We ran r2SCAN+rVV10 on monoclinic C4H12F10N2Th2 (P21/c, No. 14) and found that its calculated min. direct gap is 7.28 eV and its calculated band-gap energy (incl. SOC) is 7.18 eV.
When a-S-As (21 at.% As, balance S) is calculated with r2SCAN+rVV10 (remark: a learned potential made the glass; its conductivities tend to be high), the k_min(300 K) in the Cahill-Pohl model is 0.30 W/m·K, the κ_min (Cahill-Pohl, high-T limit) is 0.31 W/m·K, the longitudinal sound speed cL is 2.42 km/s and the vT is 1.24 km/s.
We ran r2SCAN+U+rVV10 on monoclinic BiMnCl6 (C2, No. 5) and found that its in-plane hole mass is 3.1 m0, its mh* (DOS) is 2.9 m0, its effective density of states at the valence band edge at 300 K is 1.3e+20 cm^-3, its energy separation to the next valence band of the same spin is 0.16 eV and its energy separation between the spin-up and spin-down valence-band maxima is 0.33 eV.
We ran r²SCAN on orthorhombic In2TlAl2Sb5 (Imm2, No. 44) (3 GPa) and found that its V/N is 31 A^3/atom.
We ran r2SCAN+rVV10 with HSE06 band edges on the WTeS/W0.25Mo0.75Se2 vdW heterojunction and found that its ΔEc (WTeS relative to W0.25Mo0.75Se2) is -0.614 eV.
We ran r²SCAN on the (10-11) surface of CuAl4 (R-3m) (9.7 Å film) and found that its near-Fermi-level density of states (DOS, window half-width ≈ 0.2 eV) is 0.336 states/eV per atom.
When triclinic Ta4Nb2Mo (P-1, No. 2) is calculated with r²SCAN, the C45 is -2.1 GPa, the C46 is 8.2 GPa and the C56 is -0.2 GPa.
When monoclinic Co2VTe3 (P21/m, No. 11) is calculated with r2SCAN+rVV10, the logarithmic derivative of the magnetic moment with respect to volume is 1.03 and the bulk modulus of elasticity is 26.3 GPa.
When tetragonal MgPd5Sn (P4/mmm, No. 123) is calculated with HSE06, the c33 is 165.7 GPa, the c44 is 64.61 GPa, the νH is 0.345, the polycrystalline longitudinal elastic wave velocity vl is 4.487 km/s, the transverse acoustic velocity vT in polycrystalline form is 2.181 km/s and the Debye temperature ΘD from the average sound velocity is 284.1 K.
We ran r²SCAN on cubic HfCo4Al (F-43m, No. 216) and found that its wavelength of the dip in reflectivity is 570 nm and its reflectance at the dip is 51 %.
We ran r²SCAN on LaHfNbIr2 (I-4m2) and found that its DOS at the Fermi level is 0.53 per eV per atom.
When the (11-20) surface of Pb3CdSnS5 (R3m) (6.1 Å film) is calculated with HSE06, the surface EA is 4.0 eV.
When orthorhombic Cs3KHf2O6 (Pmc21, No. 26) is calculated with HSE06, the highest principal lattice thermal conductivity at 300 K from the Peierls–Boltzmann equation with the HSE06 hybrid functional is 1.47 W/m·K.
When tetragonal TiRh4Zn2Al (P4/mmm, No. 123) is calculated with PBEsol, the near-Fermi-level density of states (DOS, window half-width ≈ 0.4 eV) is 0.241 states/eV per atom.
When tetragonal Cu2MgTiTe4 (P-42m, No. 111) is calculated with HSE06 with spin-orbit coupling, the calculated energy gap is 1.3 eV.
Experiment gives CaV2O4 (Pnma) an optical gap of 0.07 eV (calcium ferrite type, polycrystal, onset of interband conductivity, optical conductivity). When orthorhombic CaV2O4 (Pnma, No. 62) is calculated with PBEsol, the calculated energy gap is 0.0 eV.